Calculated properties

CaNiTi(PO4)3 (R3c) / r2SCAN+U / resistivity times mean free path along worst axis: 160 ×10⁻¹⁶ Ω m² / spin polarisation of current: 100 %
Ti3Ni12Si (P4/mmm) / r2SCAN / resistivity times mean free path along worst axis: 162 ×10⁻¹⁶ Ω m²
Ca1 Mg14 Si1 (Amm2, No. 38) / r2SCAN / resistivity times mean free path along worst axis: 19.6 ×10⁻¹⁶ Ω m²
Ni1 Pt1 Zn1 Zr1 (I4̄m2, No. 119) / r2SCAN / resistivity times mean free path along worst axis: 27.4 ×10⁻¹⁶ Ω m²